| Crystal | Space group | Functional | Bulk modulus B [GPa] | observed |
|---|---|---|---|---|
| zinc niobium telluride (ZnNb₄Te₈) | F4̄3m | r2SCAN+rVV10 | 59 | - |
| Sc6Ir3RuTl2 | I4mm | PBEsol | 103 | - |
| silver chromium fluoride (AgCrF₆) | P1̄ | r2SCAN+U | 31 | - |
| Ba₂Sr₂CaTi₅O₁₅ | Pm | r2SCAN | 131 | - |
| tantalum nickel telluride (TaNiTe₅) | Cmcm | r2SCAN+rVV10 | 37 | - |
| intermetallic Hf₂CuAl₃ | R3̄m | r2SCAN | 134 | - |
| CuFeSe2 | I-42d | r2SCAN | 71 | - |
| ferrite (Fe) | - | r2SCAN | 179 | bulk modulus = 160 GPa (approximate value) |
| intermetallic Sc₂Fe₃Ga₄ | Fmmm | r2SCAN | 105 | - |
| Ta₂MoAsP₂ | Amm2 | PET-MAD-S 1.6 (machine-learned potential) | 177 | - |